[r2SCAN meta-GGA] niobium dioxyfluoride (P3m1): volume of the conventional unit cell (Z = 3) = 196.6 Å³
[r2SCAN meta-GGA] PbAs2O6 (P-31m): volume of the conventional unit cell (Z = 1) = 114.8 Å³
[r2SCAN meta-GGA] lithium lanthanum manganese oxide LiLa2MnO6 (P-1): volume of the conventional unit cell = 226.4 Å³, number of atoms in the cell = 20, volume per atom = 11.32 Å³
[rev-vdW-DF2] palladium gold titanium oxide PdAu2TiO6 (P-1): volume of the conventional unit cell (10 atoms) = 119.3 Å³, volume per atom = 11.93 Å³
[DFT (PBEsol)] scandium oxide Sc3O (P6322): volume of the conventional unit cell = 138.2 Å³, number of atoms in the cell = 8
[DFT (PBEsol)] iron (Fm-3m) (remark: doubtful): volume of the conventional unit cell = 39.41 Å³, number of atoms in the cell = 4
[r2SCAN meta-GGA] ordered K0.5Na0.5H (P4/mmm): volume of the conventional unit cell (4 atoms) = 73.68 Å³
[PET-OMat-S (machine-learned potential)] ordered Ge0.5Si0.5O2 (P321): volume of the conventional unit cell (12 atoms) = 206.1 Å³
[GFN1-xTB (tight binding)] B3AlN3As (Pmm2): volume of the conventional unit cell (Z = 1) = 78.49 Å³
[DFT (PBEsol)] potassium mercury telluride K2HgTe2 (C2/m): volume of the conventional unit cell (10 atoms) = 423.6 Å³
[DFT (PBEsol)] cadmium magnesium vanadium oxide CdMgV2O7 (C2): volume of the conventional unit cell (22 atoms) = 287.8 Å³
[r2SCAN meta-GGA] barium yttrium copper sulfide BaYCuS3 (Cmcm): volume of the conventional unit cell (24 atoms) = 555.6 Å³
[DFT (PBEsol)] ZrNbPt2Pd4 (P4/mmm): volume of the conventional unit cell = 123.6 Å³, number of atoms in the cell = 8
[MACE-MPA-0 (machine-learned potential)] La-Ag compound La3Ag2 (Fmmm): volume of the conventional unit cell = 592.8 Å³, number of formula units Z = 4
[MACE-MPA-0 (machine-learned potential)] Ti-Ru-Pd compound Ti6RuPd (Pm-3): volume of the conventional unit cell = 125.2 Å³, number of atoms in the cell = 8
[DFT-LDA] rubidium cesium scandium fluoride Rb2CsScF6 (I4/m): volume of the conventional unit cell = 371.9 Å³, number of atoms in the cell = 20
[DFT (PBE)] Ta8GeTe2 (I4/mmm): volume of the conventional unit cell = 446.6 Å³, number of atoms in the cell = 22, volume per atom = 20.30 Å³
[r2SCAN meta-GGA] La-Cu-Sn compound La3Cu2Sn2 (Immm): volume of the conventional unit cell (14 atoms) = 386.4 Å³
[DFT (PBE)] ScGaO3 (R-3): volume of the conventional unit cell (hexagonal axes) = 330.7 Å³, number of atoms in the cell = 30, volume per atom = 11.02 Å³
[rev-vdW-DF2] thorium ruthenium silicide ThRu2Si2 (I4/mmm): volume of the conventional unit cell = 172.3 Å³, number of atoms in the cell = 10
[r2SCAN meta-GGA] GaAl3P2Bi2 (R3m): volume of the conventional unit cell (hexagonal axes, 24 atoms) = 622.1 Å³
[DFT (PBE)] Ga2InBi3 (P-3m1): volume of the conventional unit cell (6 atoms) = 170.6 Å³, volume per atom = 28.43 Å³
[DFT (PBEsol)] K8ZnHgP2As2 (Pm): volume of the conventional unit cell (14 atoms) = 494.1 Å³
[PET-OMat-S (machine-learned potential)] Ag-Au-Cu compound Ag2Au7Cu (Pm): volume of the conventional unit cell (10 atoms) = 173.5 Å³